First-principles data

With DFT (r2SCAN), we obtain for Cs2LiAlF6 [P-3m1] a unit cell volume of 165.1 Å³, a number of atoms in the cell of 10 and a volume per atom of 16.51 Å³.
Calculations on NaLiBeGeSe<sub>4</sub> [I-4, tetragonal] with DFT (r2SCAN) yield a volume of the unit cell (Z = 2) of 369.0 Å³.
Calculations on KVN<sub>2</sub> [I4<sub>1</sub>/amd, tetragonal] with DFT (r2SCAN) yield a cell volume (16 atoms) of 277.5 Å³ and a volume per atom of 17.34 Å³.
With DFT (PBEsol), we obtain for Co3PtSi4 [R3] a unit cell volume (hexagonal axes, Z = 3) of 275.3 Å³ and a volume per atom of 11.47 Å³.
With rVV10, we obtain for 1T-NbTe2 [P-3m1] a unit cell volume of 83.94 Å³, a number of formula units Z of 1 and a volume per atom of 27.98 Å³.
With DFT (LDA), we obtain for L12-ordered Fe<sub>3</sub>Pt (remark: doubtful) a unit cell volume (4 atoms) of 43.89 Å³ and a volume per atom of 10.97 Å³.
Calculations on HfFeCd<sub>4</sub> [F-43m, cubic] with DFT (PBEsol) (remark: not the ground state) yield a volume of the unit cell of 458.3 Å³ and a number of formula units Z of 4.
With HSEsol, we obtain for Ba<sub>4</sub>Ag<sub>3</sub>Ge<sub>20</sub> [Pm-3n, cubic] a conventional cell volume of 1249 Å³ and a number of atoms in the cell of 54.
With MACE-MPA-0 (machine-learned potential), we obtain for HfZr<sub>3</sub>N [Pm-3m, cubic] a unit cell volume of 94.18 Å³, a number of formula units Z of 1 and a volume per atom of 18.84 Å³.
With DFT (PBEsol), we obtain for rutile molybdenum dioxide [P4<sub>2</sub>/mnm, tetragonal] a unit cell volume (Z = 2) of 67.38 Å³.
Calculations on aluminum niobate (AlNbO<sub>4</sub>) [P-4m2, tetragonal] with MACE-MPA-0 (machine-learned potential) yield a unit cell volume (6 atoms) of 61.34 Å³ and a volume per atom of 10.22 Å³.
With hybrid DFT (HSE06), we obtain for Ta2Nb3Pt [Cmmm] a volume of the conventional unit cell of 207.6 Å³, a number of atoms in the cell of 12 and a volume per atom of 17.30 Å³.
Calculations on Y<sub>2</sub>NiIrB<sub>2</sub>N<sub>2</sub> [P-4m2, tetragonal] with DFT (r2SCAN) yield a cell volume V (8 atoms) of 96.24 Å³.
With r²SCAN+U, we obtain for Cu23PdO24 [P-1] a unit cell volume (Z = 1) of 520.8 Å³ and a volume per atom of 10.85 Å³.
With vdW-DF2, we obtain for HfCoB3 [Cmcm] a unit cell volume of 191.7 Å³ and a number of formula units Z of 4.
With DFT (r2SCAN), we obtain for Cu3Bi3Te5Se [Cm] (remark: doubtful: the cells may differ in a second way, such as a distortion that only some of them made, so their differences needn't come from the stated change) a unit cell volume of 691.1 Å³, a number of atoms in the cell of 24 and a volume per atom of 28.80 Å³.
With DFT (r2SCAN), we obtain for BaGeSe<sub>2</sub> [Pbcm, orthorhombic] a unit cell volume of 511.2 Å³, a number of atoms in the cell of 16 and a volume per atom of 31.95 Å³.
With DFT (r2SCAN), we obtain for LaMgIn [P-62m, hexagonal] a volume of the unit cell (9 atoms) of 258.4 Å³.
Calculations on MoRu<sub>2</sub>IrAl<sub>2</sub> [I4mm, tetragonal] with PET-OMAD-S (machine-learned potential) yield a unit cell volume of 325.9 Å³, a number of formula units Z of 4 and a volume per atom of 13.58 Å³.
With r²SCAN+rVV10, we obtain for Mg<sub>4</sub>ZnS<sub>5</sub> [R3m, rhombohedral] a unit-cell volume (hexagonal axes, 30 atoms) of 655.5 Å³.
Calculations on RbLiMoO4 [P63] with hybrid DFT (HSE06) yield a cell volume (Z = 2) of 258.5 Å³ and a volume per atom of 18.46 Å³.
Calculations on SnGe<sub>7</sub> [P-4m2, tetragonal] with GFN1-xTB (tight binding) yield a cell volume of 201.8 Å³ and a number of formula units Z of 1.
Calculations on Sc<sub>5</sub>Co<sub>4</sub>Fe [P4/mmm, tetragonal] with DFT (PBEsol) yield a unit cell volume (Z = 1) of 144.7 Å³ and a volume per atom of 14.47 Å³.
Calculations on Ba<sub>3</sub>SrCa<sub>2</sub>W<sub>2</sub>O<sub>12</sub> [P1, triclinic] with DFT (r2SCAN) yield a volume of the unit cell of 292.0 Å³ and a number of formula units Z of 1.